Calculated properties

According to r2SCAN with spin–orbit coupling, C₁₀H₂₈Cl₂N₂O₂S₂ (P1̄) has a spin splitting of the valence band of 0.00 meV, a valence-band spin-splitting coefficient α of 0.00 eV Å, a spin-splitting energy ΔE (CB) of 0.00 meV and a conduction band spin splitting parameter α_c of 0.00 eV Å.

According to r2SCAN with spin–orbit coupling, N2 Rb2 Te1 (C2/c) has a spin splitting of the valence band of 0.00 meV, a valence-band spin-splitting coefficient α of 0.00 eV Å, a spin-splitting energy ΔE (CB) of 0.00 meV and a conduction band spin splitting parameter α_c of 0.00 eV Å.

At the r2SCAN with spin–orbit coupling level, C₁₆H₈Cl₂N₂O₂S₂ (P1̄) shows a spin splitting of the valence band of 0.00 meV, a valence-band spin-splitting coefficient α of 0.00 eV Å, a spin-splitting energy ΔE (CB) of 0.00 meV and a conduction band spin splitting parameter α_c of 0.00 eV Å.

According to r2SCAN with spin–orbit coupling, C₁₁H₁₇Br₂N₃Zn (P1̄) has a spin splitting of the valence band of 0.00 meV, a valence-band spin-splitting coefficient α of 0.00 eV Å, a spin-splitting energy ΔE (CB) of 0.00 meV and a conduction band spin splitting parameter α_c of 0.00 eV Å.

According to r2SCAN with spin–orbit coupling, tetragonal calcium titanium trioxide has a spin splitting of the valence band of 0.00 meV, a valence-band spin-splitting coefficient α of 0.00 eV Å, a spin-splitting energy ΔE (CB) of 0.00 meV and a conduction band spin splitting parameter α_c of 0.00 eV Å.

At the r2SCAN with spin–orbit coupling level, Ag2 Na1 S4 Sb1 (I4̄2m) shows a spin splitting of the valence band of 6 meV, a valence-band spin-splitting coefficient α of 0.19 eV Å and a spin-splitting energy ΔE (CB) of 0.00 meV.

According to r2SCAN with spin–orbit coupling, C11H13Cl2N3OPt (P-1) has a spin splitting of the valence band of 0.00 meV, a valence-band spin-splitting coefficient α of 0.00 eV Å, a spin-splitting energy ΔE (CB) of 0.00 meV and a conduction band spin splitting parameter α_c of 0.00 eV Å.

At the r2SCAN with spin–orbit coupling level, La1 Li1 O2 (P2₁/c) shows a spin splitting of the valence band of 0.00 meV, a valence-band spin-splitting coefficient α of 0.00 eV Å, a spin-splitting energy ΔE (CB) of 0.00 meV and a conduction band spin splitting parameter α_c of 0.00 eV Å.

According to r2SCAN with spin–orbit coupling, At1 Li2 Na3 O6 (C2/m) has a spin splitting of the valence band of 0.00 meV, a valence-band spin-splitting coefficient α of 0.00 eV Å, a spin-splitting energy ΔE (CB) of 0.00 meV and a conduction band spin splitting parameter α_c of 0.00 eV Å.

According to r2SCAN with spin–orbit coupling, Au2 F19 Sb3 Xe2 (P1̄) has a spin splitting of the valence band of 0.00 meV, a valence-band spin-splitting coefficient α of 0.00 eV Å, a spin-splitting energy ΔE (CB) of 0.00 meV and a conduction band spin splitting parameter α_c of 0.00 eV Å.

At the r2SCAN with spin–orbit coupling level, Ga4Se3 (Pnnm) shows a spin splitting of the valence band of 0.00 meV, a valence-band spin-splitting coefficient α of 0.00 eV Å, a spin-splitting energy ΔE (CB) of 0.00 meV and a conduction band spin splitting parameter α_c of 0.00 eV Å.

At the r2SCAN with spin–orbit coupling level, UC₁₀O₂N₂H₁₀Cl₄ (P1̄) shows a spin splitting of the valence band of 0.00 meV, a valence-band spin-splitting coefficient α of 0.00 eV Å, a spin-splitting energy ΔE (CB) of 0.00 meV and a conduction band spin splitting parameter α_c of 0.00 eV Å.